| crystal | space group | functional | states at the Fermi level [per eV per atom] |
|---|---|---|---|
| NiSc<sub>3</sub>Y<sub>3</sub>Te<sub>2</sub> | P-62m, no. 189 | DFT (r2SCAN) | 1.05 |
| Bi<sub>2</sub>GaAu<sub>2</sub> | C2/m, no. 12 | DFT (r2SCAN) | 0.40 |
| ZnNiTa | P-62m, no. 189 | DFT (r2SCAN) | 0.45 |
| Pu7SeBr12 | R-3 | r2SCAN+U | 0.23 |